## TlAu2I3 (No. 113)
r2SCAN+rVV10 results
unit-cell volume (Z = 2): 415.9 Å³